First-principles data

Q: What does r2SCAN give for Nb at the Hf position in hafnium platinum silicide HfPtSi in No. 62 (1-in-8 replacement)?
A: The substitution energy is 0.91 eV.

Task: estimate the HSE06 result for Sb substituting for V in MgVO3 in Cmcm (1 in 6) (remark: doubtful: it includes the strain energy of another functional's geometry).
Answer: substitution energy 6.25 eV

Q: What does r²SCAN+D4 give for Te substituting for I in PoSbI in C2/m (1 in 12) (remark: doubtful: it includes the strain energy of another functional's geometry)?
A: The substitution energy is 1.39 eV.

Q: What does LDA give for Br at the S position (next to 2 Ca and 4 Sn) in calcium tin sulfide CaSn₃S₄ in No. 65 (1-in-16 replacement)?
A: The substitution energy is 0.48 eV.

Task: estimate the PBEsol result for Ba at the Sr position in Ni₂SrSi₂N in No. 139 (1-in-5 replacement).
Answer: substitution energy 0.42 eV

Q: What does LDA give for Te at the Se position (3-fold site) in Se₂Cl in No. 12 (1-in-24 replacement) (remark: doubtful: it includes the strain energy of another functional's geometry)?
A: The substitution energy is -0.07 eV.

Task: estimate the r2SCAN result for H at the O position in zirconium oxide Zr₃O in No. 167 (1-in-8 replacement).
Answer: substitution energy 5.55 eV

Q: What does PET-MAD-S 1.6 (machine-learned potential) give for Bi substituting for Te in AuTeH in P-1 (1 in 12) (remark: doubtful: it includes the strain energy of another functional's geometry)?
A: The substitution energy is 0.52 eV.

Task: estimate the SCAN+rVV10 result for Ga at the Ge position in TiZr₂GeO₈ in No. 82 (1-in-4 replacement) (remark: doubtful: it includes the strain energy of another functional's geometry).
Answer: substitution energy 1.90 eV

Task: estimate the rVV10 result for Mo at the In position in beta-InSe in No. 194 (1-in-16 replacement).
Answer: substitution energy 2.53 eV

Task: estimate the HSE06 result for Sb substituting for Te (site 4 of 4) in Ge7S2SeTe4 in Cm (1 in 12) (remark: doubtful: it includes the strain energy of another functional's geometry).
Answer: substitution energy 1.14 eV

Task: estimate the optPBE-vdW result for Cl substituting for Se (4-fold site) in CaY2Se4 in Imma (1 in 32) (remark: doubtful: it includes the strain energy of another functional's geometry).
Answer: substitution energy -0.68 eV

Q: What does AM05 give for Cd at the Zn position in SnZn₄GeO₈ in No. 119 (1-in-8 replacement) (remark: doubtful: it includes the strain energy of another functional's geometry)?
A: The substitution energy is 1.02 eV.

Q: What does LDA give for In at the Hg position (next to 1 S and 3 Se) in Hg₃SSe₂ in No. 8 (1-in-18 replacement) (remark: doubtful: it includes the strain energy of another functional's geometry)?
A: The substitution energy is -0.41 eV.

Q: What does HSE06 give for Au at the Ag position in intermetallic TiAg₂Al₉ in No. 123 (1-in-8 replacement)?
A: The substitution energy is -0.81 eV.

Q: What does r²SCAN+SOC give for Hf at the Cd position in Cd₂GeAs₄ in No. 62 (1-in-8 replacement) (remark: doubtful: it includes the strain energy of another functional's geometry)?
A: The substitution energy is 0.23 eV.

Task: estimate the PBEsol result for W substituting for Nb (5-fold site) in γ-Nb4N3 in I4/mmm (1 in 20).
Answer: substitution energy 1.85 eV

Q: What does GAM give for Si at the As position (site 1 of 2) in Al₂PAs in No. 21 (1-in-12 replacement) (remark: doubtful: it includes the strain energy of another functional's geometry)?
A: The substitution energy is 2.07 eV.

Q: What does r²SCAN+rVV10 give for Se at the Te position (site 2 of 5) in Pt₄S₃Te₅ in No. 156 (1-in-20 replacement)?
A: The substitution energy is -0.06 eV.

Task: estimate the HSE06 result for Bi substituting for Hf in Ba3Hf2ZrO9 in P-3m1 (1 in 6).
Answer: substitution energy 9.32 eV

Q: What does MACE-MPA-0 (machine-learned potential) give for Ta at the Hf position in Heusler AlCo₂Hf (1-in-8 replacement)?
A: The substitution energy is 0.32 eV.

Task: estimate the HSE06 result for Na at the Zr position in intermetallic Sc₃Zr in No. 187 (1-in-9 replacement) (remark: doubtful: it includes the strain energy of another functional's geometry).
Answer: substitution energy 1.49 eV

Q: What does MACE-MPA-0 (machine-learned potential) give for Lu substituting for Sc in ScPd5Al4 in P4/mmm (1 in 4)?
A: The substitution energy is -0.05 eV.

Task: estimate the r2SCAN result for Ge at the Sb position (next to 4 Ga) in GaInPSb in No. 115 (1-in-8 replacement).
Answer: substitution energy 0.59 eV